Simulation summary

r2SCAN+rVV10 run on C18H14Cl2N2Pd (C2/c, no. 15) finished: energy above the ground-state hull = 204 meV/atom, cohesive energy E_c = 5.16 eV atom⁻¹, ρ = 1.88 g/cm³